DFT results

When MnAl<sub>2</sub>Te<sub>4</sub> (I-42m) is calculated with DFT-LDA, the unit cell volume (14 atoms) is 414.8 Å³ and the volume per atom is 29.63 Å³.